First-principles data

Crystal	Space group	Functional	Result
TlRu2O6	Fd-3m	r²SCAN	cell volume V (Z = 8) 1009 Å³
Ti4N4SO	Cm	SevenNet-0+D3(BJ) (machine-learned potential)	cell volume V 317.3 Å³; number of formula units Z 2; volume per atom 15.87 Å³
La2MgO4	Cmce	PBE0	cell volume V 383.3 Å³; number of formula units Z 4; volume per atom 13.69 Å³
LaWO4	Cmc21	r²SCAN	cell volume V 325.4 Å³; number of formula units Z 4
PtZnAu2	I4/mmm	r²SCAN	cell volume V (16 atoms) 258.1 Å³
SrMg5Cu2	Immm	r²SCAN	cell volume V (16 atoms) 362.1 Å³; volume per atom 22.63 Å³
TaNi6Ga	P-6m2	r2SCAN+rVV10	cell volume V 91.38 Å³; number of formula units Z 1
Sr2TiZrO6	P4/mmm	rigid-ion Morse (force field)	cell volume V 132.1 Å³; number of formula units Z 1
InN	F-43m	LDA	cell volume V 119.8 Å³; number of formula units Z 4; volume per atom 14.97 Å³
In4Ga3P7	R3m	GGA-PBE	cell volume V (hexagonal axes) 1009 Å³; number of atoms in the cell 42; volume per atom 24.04 Å³
PbNbS3	Pm-3m	LDA+SOC	cell volume V 108.4 Å³; number of atoms in the cell 5; volume per atom 21.67 Å³
Cs2LuCrS4	R-3m	r2SCAN+rVV10	cell volume V (hexagonal axes) 599.0 Å³; number of atoms in the cell 24